| Compound | Symmetry | Functional | Result |
|---|---|---|---|
| LaNi₂Ga₂ | No. 139 | DFT-LDA | unit cell volume (10 atoms) 165.7 Å³ |
| Ti₃Al₂O | No. 213 | r2SCAN meta-GGA | unit cell volume (24 atoms) 326.4 Å³ |
| WGeSi | No. 8 | MACE-MPA-0 (machine-learned potential) | unit cell volume (Z = 6) 259.0 Å³ |
| TiNb₂N₃ | No. 164 | AM05 | unit cell volume (6 atoms) 60.31 Å³ |
| ferroelectric LiNbO₃ | No. 161 | PET-OMAD-S (machine-learned potential) | unit cell volume (hexagonal axes, Z = 6) 315.5 Å³ |
| SrV₂As₂ | No. 164 | MACE-MPA-0 (machine-learned potential) | unit cell volume (Z = 1) 108.0 Å³; volume per atom 21.60 Å³ |
| SrPd | No. 221 | r2SCAN+rVV10 | unit cell volume 49.74 Å³; number of formula units Z 1 |
| NbCrS₅ | No. 11 | rVV10 | unit cell volume (Z = 2) 268.8 Å³; volume per atom 19.20 Å³ |
| Hf₂CN | No. 123 | PET-OMAD-S (machine-learned potential) | unit cell volume 47.16 Å³; number of atoms in the cell 4; volume per atom 11.79 Å³ |
| MoO3 | P4/nmm | r2SCAN meta-GGA | unit cell volume 113.7 Å³; number of formula units Z 2 |
| Ta₇NbW₄ | No. 71 | r2SCAN+rVV10 | unit cell volume 409.0 Å³; number of atoms in the cell 24 |
| CaAgSe₂ | No. 160 | r2SCAN meta-GGA | unit cell volume (hexagonal axes, 72 atoms) 1770 Å³; volume per atom 24.59 Å³ |
| AcBi2NiTcO9 | P21 | r2SCAN+U | unit cell volume (28 atoms) 385.3 Å³ |
| Sc₂PdCuAl₄ | No. 38 | r2SCAN meta-GGA | unit cell volume 268.0 Å³; number of atoms in the cell 16; volume per atom 16.75 Å³ |
| FeCo₂Cu | No. 123 | PET-OMat-S (machine-learned potential) | unit cell volume 45.18 Å³; number of formula units Z 1; volume per atom 11.29 Å³ |
| WC-type TaN | - | r2SCAN meta-GGA | unit cell volume 21.63 Å³; number of formula units Z 1; volume per atom 10.82 Å³ |
| zircon-type ScPO₄ | - | CHGNet 0.3.0 (machine-learned potential) | unit cell volume 259.0 Å³; number of formula units Z 4 |
| Cs₂Be₂(SO₄)₃ | No. 44 | r2SCAN meta-GGA | unit cell volume 655.9 Å³; number of atoms in the cell 38 |
| Hf₂ZrAlN | No. 36 | DFT (PBEsol) | unit cell volume 332.2 Å³; number of atoms in the cell 20 |
| Zn5S3Se2 | Imm2 | Stillinger-Weber (force field) | unit cell volume (20 atoms) 424.4 Å³ |
| Ba3Ti3O8 | C2/m | PET-OMat-S (machine-learned potential) | unit cell volume (Z = 2) 402.7 Å³; volume per atom 14.38 Å³ |
| Hf₇Sn₈SiO₃₂ | No. 69 | r2SCANh | unit cell volume (192 atoms) 2291 Å³; volume per atom 11.93 Å³ |
| siderite (FeCO₃) | No. 167 | DFT (PBEsol) | unit cell volume (hexagonal axes) 281.7 Å³; number of formula units Z 6 |
| CaCu2P2 | P-3m1 | r2SCAN meta-GGA | unit cell volume (5 atoms) 86.35 Å³ |